formula & space group & functional & unit cell volume (hexagonal axes, Z = 3) [Å³] \\
\hline
rhombohedral AuSbSe2 & R-3m & N12 & 363.4 \\